crystal  space group  observed  functional  remark  result
SnMnF6  #148  density 3.99 g/cm³ (LiSbF6 type, from X-ray cell)  r²SCAN+U  -  energy above hull (E_hull) 0.0 meV per atom; crystal density 4.13 g/cm^3; formation energy E_f calculated with spin–orbit coupling (SOC) -2.847 eV atom⁻¹
CsGeTaS5  #2  density 4.363 g/cm³ (triclinic, calculated from X-ray cell)  r²SCAN+rVV10  -  energy above hull (E_hull) 0.0 meV per atom; cohesive energy (E_coh) 4.60 eV atom⁻¹; crystal density 4.38 g/cm^3; formation energy E_f calculated with spin–orbit coupling (SOC) -1.028 eV atom⁻¹
Zn2CuF6  #136  -  r2SCAN meta-GGA  -  energy above hull (E_hull) 20 meV per atom; cohesive energy (E_coh) 3.66 eV atom⁻¹; crystal density 5.00 g/cm^3
VTlHCl6  #1  -  r²SCAN+U+rVV10  -  energy above hull (E_hull) 66 meV per atom; crystal density 3.40 g/cm^3; formation energy E_f calculated with spin–orbit coupling (SOC) -1.037 eV atom⁻¹
Zn2TlCsCl6  #15  -  r²SCAN+rVV10  -  energy above hull (E_hull) 43 meV per atom; cohesive energy (E_coh) 3.01 eV atom⁻¹; crystal density 3.62 g/cm^3; formation energy E_f calculated with spin–orbit coupling (SOC) -1.554 eV atom⁻¹
CsGeVCl6  #149  -  r²SCAN+U+rVV10  -  energy above hull (E_hull) 88 meV per atom; crystal density 2.73 g/cm^3
Ga2RbI8  #12  -  r²SCAN+rVV10  -  energy above hull (E_hull) 105 meV per atom; cohesive energy (E_coh) 2.32 eV atom⁻¹; crystal density 3.74 g/cm^3; formation energy E_f calculated with spin–orbit coupling (SOC) -0.629 eV atom⁻¹
C22H30N4O12Zn3  P-1  -  r²SCAN+rVV10  -  energy above hull (E_hull) 134 meV per atom; cohesive energy (E_coh) 4.70 eV atom⁻¹; crystal density 1.86 g/cm^3
Rb2GeTeSeS  C2/m  -  r²SCAN+rVV10  -  energy above hull (E_hull) 8 meV per atom; cohesive energy (E_coh) 3.30 eV atom⁻¹; crystal density 3.86 g/cm^3; formation energy E_f calculated with spin–orbit coupling (SOC) -0.966 eV atom⁻¹
NpSc2Rb2S6  #12  -  r²SCAN+rVV10  -  energy above hull (E_hull) 0.0 meV per atom; cohesive energy (E_coh) 5.03 eV atom⁻¹; crystal density 3.86 g/cm^3; formation energy E_f calculated with spin–orbit coupling (SOC) -1.991 eV atom⁻¹
Ac2OS2  P21/c  -  r2SCAN meta-GGA  -  energy above hull (E_hull) 0.0 meV per atom; cohesive energy (E_coh) 6.15 eV atom⁻¹; crystal density 7.04 g/cm^3; formation energy E_f calculated with spin–orbit coupling (SOC) -2.986 eV atom⁻¹
ErPrK2S4  #10  -  r²SCAN+rVV10  4f levels left out  energy above hull (E_hull) 12 meV per atom; crystal density 4.04 g/cm^3
MoNpBa2O6  #87  -  r²SCAN+U  -  energy above hull (E_hull) 0.0 meV per atom; crystal density 7.67 g/cm^3; formation energy E_f calculated with spin–orbit coupling (SOC) -3.103 eV atom⁻¹
EuNaCl4  #13  -  r²SCAN+rVV10  -  energy above hull (E_hull) 77 meV per atom; cohesive energy (E_coh) 3.72 eV atom⁻¹; crystal density 3.23 g/cm^3
SiH3I  #14  -  r²SCAN+rVV10  -  energy above hull (E_hull) 0.0 meV per atom; cohesive energy (E_coh) 2.78 eV atom⁻¹; crystal density 2.77 g/cm^3; formation energy E_f calculated with spin–orbit coupling (SOC) -0.119 eV atom⁻¹
Rb2Mn(SeO4)2·6H2O  #14  density 2.748 g/cm³  r²SCAN+U  -  energy above hull (E_hull) 0.0 meV per atom; crystal density 2.79 g/cm^3
IrAgK2Br6  #148  -  r²SCAN+rVV10  -  energy above hull (E_hull) 29 meV per atom; cohesive energy (E_coh) 3.15 eV atom⁻¹; crystal density 5.10 g/cm^3; formation energy E_f calculated with spin–orbit coupling (SOC) -1.003 eV atom⁻¹
LiMnO4·3H2O  #186  density 2.06 g/cm³ (hexagonal, 298 K)  r²SCAN+rVV10  -  energy above hull (E_hull) 46 meV per atom; cohesive energy (E_coh) 3.87 eV atom⁻¹; crystal density 2.28 g/cm^3
Au2CaS2  #141  -  r2SCAN meta-GGA  -  energy above hull (E_hull) 82 meV per atom; cohesive energy (E_coh) 3.94 eV atom⁻¹; crystal density 7.41 g/cm^3; formation energy E_f calculated with spin–orbit coupling (SOC) -0.954 eV atom⁻¹
C12H10Cl2N6O8  #2  -  r²SCAN+rVV10  -  energy above hull (E_hull) 697 meV per atom; cohesive energy (E_coh) 4.48 eV atom⁻¹; crystal density 1.85 g/cm^3
Si2O3Cl2  #148  -  r²SCAN+rVV10  -  energy above hull (E_hull) 34 meV per atom; cohesive energy (E_coh) 5.44 eV atom⁻¹; crystal density 2.16 g/cm^3
NpIn2PbCl8  #10  -  r²SCAN+U  -  energy above hull (E_hull) 134 meV per atom; crystal density 3.85 g/cm^3
AgGdBaTe2Se  #63  -  r²SCAN+rVV10  -  energy above hull (E_hull) 1 meV per atom; cohesive energy (E_coh) 4.50 eV atom⁻¹; crystal density 6.73 g/cm^3; formation energy E_f calculated with spin–orbit coupling (SOC) -1.592 eV atom⁻¹
Rb2CeBr2Cl4  I4/mmm  -  r²SCAN+rVV10  -  energy above hull (E_hull) 12 meV per atom; cohesive energy (E_coh) 3.79 eV atom⁻¹; crystal density 3.54 g/cm^3